DFT results

Task: estimate the DD-r2SCANH result for rock-salt MgS.
Answer: excess of the least direct gap over the band gap by DD-r2SCANH 1.19 eV

Q: What does DD-r2SCANH with spin-orbit coupling give for tetragonal BaO2 (I4/mmm)?
A: The excess of the least direct gap over the band gap by DD-r2SCANH is 0.00 eV.

Task: estimate the DD-r2SCANH with spin-orbit coupling result for Al2 Te4 Zn1 (P-42<sub>1</sub>m, tetragonal).
Answer: excess of the least direct gap over the band gap by DD-r2SCANH 0.00 eV

Q: What does DD-r2SCANH with spin-orbit coupling give for La3Bi2Ga3O12 (Ia-3d)?
A: The excess of the least direct gap over the band gap by DD-r2SCANH is 0.00 eV.

Task: estimate the DD-r2SCANH with spin-orbit coupling result for Ag2CdSiTeS3 (Cm).
Answer: excess of the least direct gap over the band gap by DD-r2SCANH 0.20 eV

Q: What does DD-r2SCANH give for Al4 C4 Si1 (P6<sub>3</sub>mc, hexagonal)?
A: The excess of the least direct gap over the band gap by DD-r2SCANH is 0.72 eV.

Task: estimate the DD-r2SCANH result for Mg2 O4 Si1 (P-3m1, trigonal).
Answer: excess of the least direct gap over the band gap by DD-r2SCANH 0.00 eV

Q: What does DD-r2SCANH with spin-orbit coupling give for Ge1 O3 Tl2 (P2<sub>1</sub>/c, monoclinic)?
A: The excess of the least direct gap over the band gap by DD-r2SCANH is 0.21 eV.

Task: estimate the DD-r2SCANH with spin-orbit coupling result for Zn(NO<sub>3</sub>)<sub>2</sub>·2H<sub>2</sub>O (P2<sub>1</sub>/c, monoclinic).
Answer: excess of the least direct gap over the band gap by DD-r2SCANH 0.04 eV

Q: What does DD-r2SCANH with spin-orbit coupling give for K1 O1 Rb1 (R-3m, rhombohedral)?
A: The excess of the least direct gap over the band gap by DD-r2SCANH is 0.28 eV.

Q: What does DD-r2SCANH give for Al2SiO5 (C2/c)?
A: The excess of the least direct gap over the band gap by DD-r2SCANH is 0.00 eV.

Task: estimate the DD-r2SCANH with spin-orbit coupling result for Br9 Mg1 Rb3 Ti1 (P6<sub>3</sub>, hexagonal).
Answer: excess of the least direct gap over the band gap by DD-r2SCANH 0.02 eV